Computed values

Formula  Space group  Case  Method  Remark  Result  expt.
Ba4Bi3F17  P1  -  DFT (r2SCAN)  -  2p-projected electron count per F site in the occupied bands 5.7; F 2p-band center vs. VBM (occupied states) -2.34 eV  -
Na2WMoO6  P2_1/c  -  r2SCAN+U  -  net magnetization 0.00 Bohr magnetons per atom  -
triclinic magnesium pyrovanadate  -  -  DFT (r2SCAN)  -  formation energy relative to the convex hull 9 meV atom⁻¹; cohesive energy (E_coh) 5.74 eV atom⁻¹; D_calc 3.28 g/cm^3  density 3.26 g/cm³ (triclinic, from X-ray cell)
KIn(TeO3)2  Pnma  -  DFT (LDA)  -  theoretical minimum direct band gap 2.59 eV  -
ZrRuRhGa(110) surface  F-43m  4.4 Å film  PET-OMat-S (machine-learned potential)  -  surface formation energy 1.70 J m-2  -
ErRhGe  Pnma  -  DFT (r2SCAN)  metallic, and in good metals electrons carry most of the heat  bulk-to-shear modulus ratio 2.16; longitudinal wave velocity 4.56 km/s; S-wave velocity V_S 2.44 km/s; average sound velocity 2.73 km/s; Debye temperature θ_D 309 K; minimal lattice thermal conductivity (k_min) 0.76 W/m-K  -
β-MoTe2(001) on a zircon-type GdVO4(100) substrate  -  -  r2SCAN+rVV10  this method failed a lab check: work of separation  work of separation W_sep 0.41 J m-2  -
Ti5Se8  C2/m  neutral interstitial B (B(i)), 26-atom cell  DFT (r2SCAN)  -  max. displacement of host atoms 0.256 Å  -
TlV2Cl6  C2/m  -  r2SCAN+U+rVV10  -  Drude plasma frequency 0.42 eV; RMS Fermi velocity 0.77 ×10⁵ m/s; ρ_0λ product 233 ×10⁻¹⁶ Ω m²; ħω_p,min 0.29 eV; max. plasma freq. 0.50 eV; resistivity × MFP along the best axis 167 ×10⁻¹⁶ Ω m²  -
kesterite-type copper magnesium tin selenide  -  at 300 K  DFT (r2SCAN)  -  a-axis lattice thermal conductivity of a single 100 nm grain 2.0 W/m-K; lattice thermal conductivity along the b axis within a single 100 nm grain 2.0 W/m-K; lattice contribution to the thermal conductivity along c within one grain of size 100 nm 2.0 W/m-K  -
CuZn2AlS4  I-42m  neutral Zn vacancy, Zn-rich  DFT (r2SCAN)  -  formation energy before geometry optimization 3.42 eV  -
CdHgTe2  P4/nmm  2 + 2 superlattice  AM05  -  V/N 27.4 A^3/atom  -
CaMg3Se4  Cm  at 3 GPa  TM  -  V/N 24.5 A^3/atom  -
AgGaSi2P4  I-42m  -  TASK  -  theoretical difference between the minimum direct gap and the fundamental gap with the TASK functional 0.41 eV  -
YVO2(SeO3)2  Aem2  -  HSE06+D3  -  net magnetization 0.00 Bohr magnetons per atom  -
ZnIn2CrCl6  Cm  -  hybrid DFT (HSE06)  -  maximum absolute local magnetic moment on Cr (atomic-sphere integration) 3.41 Bohr magnetons  -
C5H6N3NaO7(011) surface  P2_1/m  terminated by half a plane of H, with O, half a plane of H and Na beneath, from the bulk band edges  r2SCAN+rVV10  -  surface ionization potential (IP) 6.10 eV  -
cubic CuBr(100) on an orthorhombic SrBi2Ta2O9(100) substrate  -  -  r2SCAN+rVV10  -  closest atomic contact across the interface 1.94 Å; interfacial dipole 0.41 eV  -
CaMg2Ga6  Immm  -  DFT (r2SCAN)  -  principal component of the electric field gradient at the calcium site 2.06 ×10²¹ V/m²; η_Q(Ca) 0.66; magnitude of the Ca quadrupole coupling constant 2.03 MHz; highest pure quadrupole resonance frequency of calcium 0.415 MHz; principal component of the electric field gradient at the magnesium site -0.82 ×10²¹ V/m²; η_Q(Mg) 0.16  -
Cs2TlMoF6  Fm-3m  -  r2SCAN+U  -  5p-projected electron count per Cs site in the occupied bands 5.9; Cs 5p-band center vs. VBM (occupied states) -7.72 eV; 6s-projected electron count per Tl site in the occupied bands 1.8; Tl 6s-band center vs. VBM (occupied states) -3.11 eV; 6p-projected electron count per Tl site in the occupied bands 0.4; Tl 6p-band center vs. VBM (occupied states) -5.31 eV  -
SrMg2Cu9  P63/mmc  -  DFT (r2SCAN)  -  reflectivity for light of wavelength 450 nm 61 %; reflectivity for light of wavelength 550 nm 69 %; reflectivity for light of wavelength 633 nm 76 %; reflectivity for light of wavelength 650 nm 76 %  -
BaPt2Ga2  -  (100) film, about 9 Å thick, with Sn for the outermost Ga  MS-B86bl  -  workfunction 3.25 eV  -
LiAg2SO4F  P-42m  -  hybrid DFT (HSE06)  -  highest zone-center phonon frequency of the computed cell 1093 cm-1  -
V12RhSn3  Pmmm  -  DFT (r2SCAN)  -  d_NN(V–V) 2.26 Å; distance between the nearest vanadium and rhodium atoms 2.65 Å; distance between the nearest vanadium and tin atoms 2.73 Å  -
La3Ni2Sn7  Cmmm  -  DFT (r2SCAN)  -  average partial charge on lanthanum by Bader partitioning 1.41 e; average partial charge on nickel by Bader partitioning -0.58 e; average partial charge on tin by Bader partitioning -0.44 e  -
Pd4Au3Sn  I4/mmm  (100) surface, 4.2 Å film  r2SCAN+D3(BJ)  -  workfunction 4.91 eV  -
HfTiNbRh  P4mm  -  DFT (r2SCAN)  -  ρλ product along the least favorable axis 15.5 ×10⁻¹⁶ Ω m²  -
Rb2NaTiCl6  Immm  -  r2SCAN+U+rVV10  -  net magnetization 0.10 Bohr magnetons per atom  -
LaMnFeGe2  I-4m2  -  PET-OMat-S (machine-learned potential)  -  formation energy per atom -0.48 eV atom⁻¹  -
Pd2NiSe4  Imma  neutral Ni vacancy (VNi), 28-atom cell  DFT (r2SCAN)  -  electronic density of states near the Fermi level (within about 0.4 eV) 0.548 states/eV per atom  -
Cs2TlZrOF5  I4mm  -  DFT (r2SCAN)  -  average partial charge on cesium by Bader partitioning 0.91 e; average partial charge on thallium by Bader partitioning 0.84 e; average partial charge on zirconium by Bader partitioning 2.73 e; average partial charge on oxygen by Bader partitioning -1.29 e; average partial charge on fluorine by Bader partitioning -0.82 e  -
SrEuH2I2  P4mm  -  hybrid DFT (HSE06)  -  theoretical energy band gap 2.75 eV  -